Computed values

Calculations on InAlS3 (R3c) with PBE+D3 yield a mean electron mass of 0.15 electron masses.